Simulation summary

PET-OMat-S (machine-learned potential) predicts that CuCoOS (Cm) has a unit-cell volume of 117.6 Å³ and a number of formula units Z of 2.
DFT-r2SCAN gives RbMgMnSb2 (I-4m2) a unit-cell volume of 312.4 Å³ and a number of atoms in the cell of 10.
DFT-r2SCAN predicts that Li4Au2CdAl (P-4m2) has a unit-cell volume (8 atoms) of 125.9 Å³.
DFT-r2SCAN gives CaCoGe3 (I4mm) a unit-cell volume of 178.2 Å³ and a number of formula units Z of 2.
DFT-r2SCAN predicts that GaAlSb2 (R3m) has a unit-cell volume (hexagonal axes, 12 atoms) of 349.9 Å³.
SevenNet-l3i5 (machine-learned potential) gives epsilon-Ti2N (P42/mnm) a unit-cell volume (Z = 2) of 74.69 Å³ and a volume per atom of 12.45 Å³.
optPBE-vdW predicts that Y3RuNi2 (P4/mmm) has a unit-cell volume of 117.8 Å³, a number of formula units Z of 1 and a volume per atom of 19.63 Å³.
MS2 predicts that Ti (Fm-3m) has a unit-cell volume of 68.75 Å³ and a number of atoms in the cell of 4.
rVV10 gives SiSe2 (P-3m1) a unit-cell volume of 66.94 Å³, a number of atoms in the cell of 3 and a volume per atom of 22.31 Å³.
r2SCAN-L gives YAlN2 (P2/m) a unit-cell volume of 139.5 Å³, a number of formula units Z of 3 and a volume per atom of 11.63 Å³.
DFT-r2SCAN predicts that pyrite-type RhTe2 has a unit-cell volume (Z = 4) of 274.7 Å³.
DFT (LDA) predicts that YRh5 (P6/mmm) has a unit-cell volume of 96.31 Å³ and a number of formula units Z of 1.
DFT-r2SCAN predicts that Ca2ZnNi2 (C2/m) has a unit-cell volume of 189.1 Å³ and a number of atoms in the cell of 10.
DFT-PBEsol gives PbGeAs2 (P-4m2) a unit-cell volume of 115.7 Å³, a number of formula units Z of 1 and a volume per atom of 28.94 Å³.
PET-MAD-S 1.6 (machine-learned potential) gives Sr2LaTaAs4 (C2/m) a unit-cell volume (Z = 2) of 421.2 Å³ and a volume per atom of 26.33 Å³.
DFT-PBEsol gives MgYIr2Ge2 (P-3m1) a unit-cell volume (6 atoms) of 103.0 Å³.